GGA-PBEsol gives BaSrAgB2S6 [Cm] a unit cell volume (Z = 2) of 473.4 Å³.
GGA-PBEsol predicts that Cl6 Ga1 Li1 Ni1 [#163] (remark: not the ground state) has a unit-cell volume of 334.3 Å³ and a number of formula units Z of 2.
GFN1-xTB (tight binding) predicts that Ge1 Sn1 [#51] has a unit cell volume of 113.2 Å³ and a number of formula units Z of 2.
r²SCAN gives Hg2 S1 Se1 [#152] a volume of the unit cell of 320.2 Å³, a number of formula units Z of 3 and a volume per atom of 26.68 Å³.
r²SCAN gives Ba3Y4O9 [R32] a cell volume V (hexagonal axes, Z = 3) of 818.9 Å³ and a volume per atom of 17.06 Å³.
BEEF-vdW gives Ag1 Na1 Te1 [#129] a conventional cell volume of 160.1 Å³ and a number of atoms in the cell of 6.
r2SCAN+SOC gives Ga2 Nb1 Ta2 [#127] a conventional cell volume (Z = 2) of 165.3 Å³.
rSCAN gives rock-salt GeTe a volume of the conventional unit cell (8 atoms) of 212.5 Å³.
r²SCAN predicts that Hf1 Ni2 Si2 [#139] has a unit cell volume (10 atoms) of 133.5 Å³.
r²SCAN gives Au5 Cu3 [#65] a volume of the conventional unit cell of 245.9 Å³ and a number of formula units Z of 2.
r²SCAN gives Ni3 Pb1 [#221] a cell volume V of 53.48 Å³, a number of atoms in the cell of 4 and a volume per atom of 13.37 Å³.
DFT-LDA predicts that As1 C2 Hf4 In1 [#187] has a unit cell volume of 128.0 Å³ and a number of formula units Z of 1.
r2SCAN+rVV10 predicts that elpasolite Cs2KGaF6 has a unit cell volume (40 atoms) of 705.6 Å³ and a volume per atom of 17.64 Å³.
GGA-PBEsol gives Zr3Sn [P63/mmc] a cell volume V of 172.1 Å³ and a number of atoms in the cell of 8.
Stillinger-Weber (force field) gives Cd1 Se2 Zn1 [#115] a unit-cell volume of 100.4 Å³ and a number of formula units Z of 1.
N12 predicts that SrGe2Sb2 [C2/m] has a unit cell volume (Z = 2) of 273.6 Å³.
GGA-PBEsol gives Hg1 Se2 Zn1 [#160] a volume of the unit cell (hexagonal axes) of 611.6 Å³ and a number of formula units Z of 6.
r²SCAN predicts that Cd1 Cs1 Lu1 S3 [#160] has a unit cell volume (hexagonal axes, 18 atoms) of 488.9 Å³ and a volume per atom of 27.16 Å³.
GGA-PBEsol predicts that Al6 As5 P1 [#146] has a unit cell volume (hexagonal axes, 36 atoms) of 809.4 Å³.
r²SCAN gives Sr2HgMoO6 [P21/c] a conventional cell volume of 284.2 Å³ and a number of formula units Z of 2.
PET-OMAD-S (machine-learned potential) gives N1 V4 [#221] a unit-cell volume (5 atoms) of 58.32 Å³.
rMS-RPBEl predicts that Cd2 S1 Te3 Zn2 [#5] has a unit cell volume (16 atoms) of 474.0 Å³.
AM05 gives CaCu5-type LaCu5 a unit cell volume (Z = 1) of 91.27 Å³ and a volume per atom of 15.21 Å³.
rMS-RPBEl predicts that Ir1 Pd1 Sc2 [#123] has a volume of the conventional unit cell (4 atoms) of 69.71 Å³.